When Ag2CdGeTe3Se [Cm] is calculated with r²SCAN+rVV10, the electric field gradient V_zz at Ag is -3.55 ×10²¹ V/m², the asymmetry parameter of the electric field gradient at Ag is 0.52, the electric field gradient V_zz at Cd is 5.28 ×10²¹ V/m², the asymmetry parameter of the electric field gradient at Cd is 0.09, the electric field gradient V_zz at Ge is -0.71 ×10²¹ V/m² and the asymmetry parameter of the electric field gradient at Ge is 0.35.
We ran r²SCAN on Rb2PaWO6 [Fm-3m] and found that its electric field gradient V_zz at Rb is 0.00 ×10²¹ V/m², its electric field gradient V_zz at Pa is 0.00 ×10²¹ V/m², its electric field gradient V_zz at W is 0.00 ×10²¹ V/m², its electric field gradient V_zz at O is 2.22 ×10²¹ V/m², its asymmetry parameter of the electric field gradient at O is 0.00 and its abs(C_Q) for O is 1.37 MHz.
We ran r²SCAN+U on LiCo(SO4)(OH) [P2_1/c] and found that its electric field gradient V_zz at Li is -0.079 ×10²¹ V/m², its asymmetry parameter of the electric field gradient at Li is 0.77, its abs(C_Q) for Li is 0.076 MHz, its highest ν_NQR(Li) is 0.042 MHz, its electric field gradient V_zz at Co is 9.15 ×10²¹ V/m² and its asymmetry parameter of the electric field gradient at Co is 0.90.
When Mg2NiCu5 [P4/mmm] is calculated with r²SCAN, the electric field gradient V_zz at Ni is -2.63 ×10²¹ V/m², the asymmetry parameter of the electric field gradient at Ni is 0.00, the abs(C_Q) for Ni is 10.3 MHz and the highest ν_NQR(Ni) is 5.16 MHz.
When CaReBr6 [R-3] is calculated with r²SCAN+rVV10, the electric field gradient V_zz at Ca is -0.171 ×10²¹ V/m², the asymmetry parameter of the electric field gradient at Ca is 0.05, the abs(C_Q) for Ca is 0.169 MHz, the highest ν_NQR(Ca) is 0.036 MHz, the electric field gradient V_zz at Re is -0.59 ×10²¹ V/m² and the asymmetry parameter of the electric field gradient at Re is 0.23.
When ZrIn5 [P4/mmm] is calculated with r²SCAN, the electric field gradient V_zz at Zr is 5.80 ×10²¹ V/m², the asymmetry parameter of the electric field gradient at Zr is 0.00, the abs(C_Q) for Zr is 24.7 MHz and the highest ν_NQR(Zr) is 7.41 MHz.
We ran r²SCAN on ZrMn2 [P6_3/mmc] and found that its electric field gradient V_zz at Zr is -1.51 ×10²¹ V/m², its asymmetry parameter of the electric field gradient at Zr is 0.47, its abs(C_Q) for Zr is 6.45 MHz and its highest ν_NQR(Zr) is 1.86 MHz.
We ran r²SCAN on ZrV2Ga2 [I4/mmm] and found that its electric field gradient V_zz at Zr is 1.61 ×10²¹ V/m², its asymmetry parameter of the electric field gradient at Zr is 0.00, its abs(C_Q) for Zr is 6.85 MHz, its highest ν_NQR(Zr) is 2.05 MHz, its electric field gradient V_zz at V is -0.53 ×10²¹ V/m² and its asymmetry parameter of the electric field gradient at V is 0.00.
When Fe6GaAl [P4/mmm] is calculated with r²SCAN, the electric field gradient V_zz at Ga is 0.47 ×10²¹ V/m², the asymmetry parameter of the electric field gradient at Ga is 0.00, the abs(C_Q) for Ga is 1.95 MHz, the highest ν_NQR(Ga) is 0.976 MHz and the electric field gradient V_zz at Al is 0.04 ×10²¹ V/m².
We ran r²SCAN on Mg3In3Sn2 [Pmmm] and found that its electric field gradient V_zz at Sn is 9.93 ×10²¹ V/m² and its asymmetry parameter of the electric field gradient at Sn is 0.91.
When SrLaAgTe2Se [Cmcm] is calculated with r²SCAN+rVV10, the electric field gradient V_zz at Ag is -1.78 ×10²¹ V/m², the asymmetry parameter of the electric field gradient at Ag is 0.81, the electric field gradient V_zz at Sr is -2.16 ×10²¹ V/m², the asymmetry parameter of the electric field gradient at Sr is 0.26, the abs(C_Q) for Sr is 15.9 MHz and the highest ν_NQR(Sr) is 2.64 MHz.
When CrFe2Ni6 [Fmmm] is calculated with r²SCAN, the electric field gradient V_zz at Cr is -0.30 ×10²¹ V/m², the asymmetry parameter of the electric field gradient at Cr is 0.75, the abs(C_Q) for Cr is 1.07 MHz, the highest ν_NQR(Cr) is 0.584 MHz, the electric field gradient V_zz at Fe is 1.43 ×10²¹ V/m² and the asymmetry parameter of the electric field gradient at Fe is 0.51.
We ran r²SCAN on La2P4O13 [C2/c] and found that its electric field gradient V_zz at La is -6.75 ×10²¹ V/m², its asymmetry parameter of the electric field gradient at La is 0.56, its abs(C_Q) for La is 33.6 MHz and its highest ν_NQR(La) is 6.97 MHz.
When MnNiRhGe [I-4m2] is calculated with r²SCAN, the electric field gradient V_zz at Mn is -1.92 ×10²¹ V/m², the asymmetry parameter of the electric field gradient at Mn is 0.00, the abs(C_Q) for Mn is 15.3 MHz, the highest ν_NQR(Mn) is 4.59 MHz, the electric field gradient V_zz at Ni is -0.83 ×10²¹ V/m² and the asymmetry parameter of the electric field gradient at Ni is 0.00.
When LaOF [Pnma] is calculated with r²SCAN, the electric field gradient V_zz at La is 10.1 ×10²¹ V/m², the asymmetry parameter of the electric field gradient at La is 0.86, the abs(C_Q) for La is 50.6 MHz, the highest ν_NQR(La) is 9.97 MHz, the electric field gradient V_zz at O is -0.35 ×10²¹ V/m² and the asymmetry parameter of the electric field gradient at O is 0.54.
When ErV6Sn6 [P6/mmm] is calculated with r²SCAN, the electric field gradient V_zz at V is -6.00 ×10²¹ V/m², the asymmetry parameter of the electric field gradient at V is 0.95, the abs(C_Q) for V is 7.54 MHz and the highest ν_NQR(V) is 1.46 MHz.
We ran r²SCAN+rVV10 on La6US12 [R-3] and found that its electric field gradient V_zz at La is -10.8 ×10²¹ V/m², its asymmetry parameter of the electric field gradient at La is 0.31, its abs(C_Q) for La is 53.9 MHz, its highest ν_NQR(La) is 11.4 MHz, its electric field gradient V_zz at U is 19.7 ×10²¹ V/m² and its asymmetry parameter of the electric field gradient at U is 0.00.
When Nd3Ru2Ge2 [Pbcm] is calculated with r²SCAN, the electric field gradient V_zz at Ru is 15.5 ×10²¹ V/m², the asymmetry parameter of the electric field gradient at Ru is 0.45, the abs(C_Q) for Ru is 172 MHz and the highest ν_NQR(Ru) is 49.8 MHz.
We ran r²SCAN on ScMgAu4 [C2/m] and found that its electric field gradient V_zz at Sc is -0.91 ×10²¹ V/m², its asymmetry parameter of the electric field gradient at Sc is 0.72, its abs(C_Q) for Sc is 4.87 MHz, its highest ν_NQR(Sc) is 0.986 MHz, its electric field gradient V_zz at Mg is -0.30 ×10²¹ V/m² and its asymmetry parameter of the electric field gradient at Mg is 0.21.
We ran r²SCAN+U+rVV10 on KAgMoBr6 [C2/c] and found that its electric field gradient V_zz at Mo is 2.29 ×10²¹ V/m², its asymmetry parameter of the electric field gradient at Mo is 0.04, its abs(C_Q) for Mo is 1.22 MHz and its highest ν_NQR(Mo) is 0.365 MHz.
We ran r²SCAN on Ta4NbGeB2 [I4/mcm] and found that its electric field gradient V_zz at Ta is -13.0 ×10²¹ V/m², its asymmetry parameter of the electric field gradient at Ta is 0.42, its abs(C_Q) for Ta is 994 MHz, its highest ν_NQR(Ta) is 209 MHz, its electric field gradient V_zz at Nb is 8.91 ×10²¹ V/m² and its asymmetry parameter of the electric field gradient at Nb is 0.00.
When Hf8RhPd3 [P4/mmm] is calculated with r²SCAN, the electric field gradient V_zz at Rh is -2.65 ×10²¹ V/m² and the asymmetry parameter of the electric field gradient at Rh is 0.00.
When Sr3MgSi2O8 [P-3m1] is calculated with r²SCAN, the electric field gradient V_zz at Mg is -0.44 ×10²¹ V/m², the asymmetry parameter of the electric field gradient at Mg is 0.00, the abs(C_Q) for Mg is 2.13 MHz, the highest ν_NQR(Mg) is 0.638 MHz, the electric field gradient V_zz at Si is -2.84 ×10²¹ V/m² and the asymmetry parameter of the electric field gradient at Si is 0.00.
We ran r²SCAN on AgCu2SiS4 [I-42m] and found that its electric field gradient V_zz at Si is -0.42 ×10²¹ V/m², its asymmetry parameter of the electric field gradient at Si is 0.00, its electric field gradient V_zz at S is 8.54 ×10²¹ V/m², its asymmetry parameter of the electric field gradient at S is 0.04, its abs(C_Q) for S is 14.3 MHz and its highest ν_NQR(S) is 7.16 MHz.